First-principles data

compound & method & spacing [Å] \\
\hline
SrF$_2$(110)/Pt(001) interface & r²SCAN+rVV10 & 2.46 \\
WO$_3$(010)/Os(0001) interface & r²SCAN+rVV10 & 1.94 \\
diamond-type C(110)/Sb(0001) interface & r²SCAN+rVV10 & 1.63 \\
MgO(001)/Pb(111) interface & r²SCAN+rVV10 & 3.27 \\
β-gallia-type Al$_2$O$_3$(100)/CuZn(110) interface & r²SCAN+rVV10 & 2.89 \\
Hf(0001) on NbN(110) (rock salt structure) & r²SCAN+rVV10 & 1.64 \\
Tl(0001) on C(001) (diamond structure) & r²SCAN+rVV10 & 2.10 \\